Computed values

Crystal  Space group  Case  Method  Result
barium titanate  C222_1  positive charge carriers (holes)  HSE06 + spin-orbit coupling  thermopower at 600 K for a doping level of 1e+18 cm⁻³ 738 μV/K; thermopower at 600 K for a doping level of 1e+19 cm⁻³ 540 μV/K; thermopower at 600 K for a doping level of 1e+20 cm⁻³ 346 μV/K; thermopower at 600 K for a doping level of 1e+21 cm⁻³ 182 μV/K
GaAl2Sb3  P3m1  P3m1 chemical order, 33% hetero-pairs  r2SCANh  computed energy gap 1.14 eV
In3Ga2AsP4  R3m  -  PBEsol  formation energy -0.23 eV per atom
KIrS2  P3m1  -  PET-OMat-S (machine-learned potential)  lowest zone-centre optic mode frequency (negative when imaginary) 86.39 cm-1